First-principles data

| crystal | space group | functional | calculated excess of the least direct gap over the band gap by G0W0, before the exciton [eV] |
|---|---|---|---|
| potassium germanium chloride | P2$_{1}$/m, No. 11 | G0W0@r2SCAN | 0.02 |
| LiTlMg2Te3 | P3m1 | G0W0@r2SCAN | 0.50 |
| NbBa$_{2}$TlO$_{6}$ | I4/m, No. 87 | G0W0@r2SCAN | 0.13 |
| strontium peroxide | I4/mmm, No. 139 | G0W0@r2SCAN | 0.00 |